2H-AlN, nearest-neighbor Sc_Al–Y_Al pair / HSE06 / μ_spin(q = +1) 1 μ_B / μ_spin(q = 0) 0 μ_B / μ_spin(q = -1) 1 μ_B
HfSiO4 (I41/amd), F on O's site next to interstitial H / HSE06 / μ_spin(q = +2) 0 μ_B / μ_spin(q = 0) 0 μ_B
β-Ga2O3 (C2/m, monoclinic), nearest-neighbor F_O–N_O pair / HSE06 (remark: F_O–N_O(+4) may not be converged) / μ_spin(q = +4) 2 μ_B
CuAu-I ordered InGaAs2 (P-4m2), Sn on In's site next to Te on As's site, an ordered alloy / HSE06 / μ_spin(q = +2) 0 μ_B
monoclinic HfO2 (P2_1/c, monoclinic), nearest-neighbor Y_Hf–F_i pair / HSE06 (remark: Y_Hf–F_i can rearrange into a lower defect) / μ_spin(q = -2) 0 μ_B